Simulation summary

| Crystal | Space group | Method | Remark | Result |
|---|---|---|---|---|
| Na2Ti2Sb2O | No. 139 | DFT (r2SCAN) | - | unit-cell volume (Z = 2) 286.7 Å³ |
| Mg2SnS4 | P4122 | r2SCAN+rVV10 | - | volume of the conventional unit cell 597.0 Å³; number of atoms in the cell 28 |
| Na2LiWO3Cl3 | No. 146 | DFT (r2SCAN) | - | cell volume (hexagonal axes, Z = 3) 507.5 Å³ |
| cesium tetrafluoroaluminate | No. 189 | r2SCAN+rVV10 | - | unit cell volume (Z = 3) 281.2 Å³; volume per atom 15.62 Å³ |
| TmRhO3 | No. 62 | r2SCAN+rVV10 | - | unit cell volume (20 atoms) 218.4 Å³ |
| Na3VF6 | P21/c | r2SCAN+U | - | conventional cell volume 246.6 Å³; number of atoms in the cell 20 |
| GaAlO3 | No. 161 | PET-OMat-S+D3(BJ) (machine-learned potential) | - | cell volume V (hexagonal axes) 276.5 Å³; number of atoms in the cell 30; volume per atom 9.216 Å³ |
| LaPdInGa2 | No. 22 | hybrid DFT (HSE06) | - | cell volume (Z = 4) 422.4 Å³; volume per atom 21.12 Å³ |
| Sc2ZrNiCu2Ga3 | No. 46 | SevenNet-0 (machine-learned potential) | - | unit cell volume 587.1 Å³; number of atoms in the cell 36 |
| Zr3Nb5Se | No. 63 | DFT (r2SCAN) | - | cell volume 698.4 Å³; number of atoms in the cell 36 |
| LiAsP2O7 | No. 2 | DFT (r2SCAN) | - | unit cell volume (Z = 2) 310.6 Å³ |
| MoSi2-type Ti2Pd | - | DFT (LDA) | - | unit cell volume (6 atoms) 90.59 Å³; volume per atom 15.10 Å³ |
| delafossite PdCoO2 | No. 166 | DFT-PBE | - | unit cell volume (hexagonal axes) 126.9 Å³; number of atoms in the cell 12 |
| manganese | No. 229 | DFT-PBEsol | not the ground state | cell volume V 21.05 Å³; number of atoms in the cell 2 |
| LiCu | No. 166 | PET-OMat-S (machine-learned potential) | - | unit cell volume (hexagonal axes, 6 atoms) 75.39 Å³ |
| RbAg2I3 | No. 62 | r2SCAN+rVV10 | - | cell volume (Z = 4) 884.9 Å³ |
| wurtzite magnesium telluride | - | BEEF-vdW | - | conventional cell volume 140.3 Å³; number of formula units Z 2 |
| Ag2S4O13 | No. 5 | r2SCAN+rVV10 | - | unit cell volume (38 atoms) 548.0 Å³; volume per atom 14.42 Å³ |
| PdPtP4 | No. 14 | DFT (r2SCAN) | - | unit-cell volume (12 atoms) 188.4 Å³; volume per atom 15.70 Å³ |
| MnIr4 | No. 87 | DFT (r2SCAN) | - | unit cell volume (10 atoms) 140.2 Å³ |
| CaTi4N5 | No. 87 | DFT (r2SCAN) | - | unit-cell volume 204.2 Å³; number of formula units Z 2; volume per atom 10.21 Å³ |
| ScSn2N3 | No. 164 | r2SCAN+SOC | - | volume of the unit cell (6 atoms) 79.38 Å³ |
| Zr3Si2As4 | No. 62 | DFT (r2SCAN) | - | unit cell volume (Z = 4) 663.5 Å³; volume per atom 18.43 Å³ |
| AlSiO3 | No. 162 | hybrid DFT (HSE06) | - | unit cell volume 107.3 Å³; number of formula units Z 2; volume per atom 10.73 Å³ |